Simulation summary

crystal  symmetry  functional  result
LiMgAg2Au3  C2  r²SCAN  cell volume V 257.8 Å³; number of formula units Z 2; volume per atom 18.41 Å³
Mg2LaNi9  R-3m, rhombohedral  GGA-PBEsol  volume of the conventional unit cell (hexagonal axes, Z = 3) 473.8 Å³
Pd2SiGe  Pmc2_1, orthorhombic  WC  volume of the unit cell 123.9 Å³; number of atoms in the cell 8
HfWC2  Imma  GGA-PBE  volume of the unit cell 363.0 Å³; number of formula units Z 8
PtAu  P4/nmm, tetragonal  r2SCAN+SOC  unit-cell volume 65.14 Å³; number of atoms in the cell 4
Ta4Co7Cu  C2/m, monoclinic  EAM (force field)  unit-cell volume 313.4 Å³; number of formula units Z 2
PdSn2Bi  P-3m1, trigonal  r²SCAN  unit cell volume (Z = 2) 207.0 Å³; volume per atom 25.88 Å³
Na2LiI3Br6  C2/m, monoclinic  GGA-PBEsol  cell volume (Z = 2) 827.3 Å³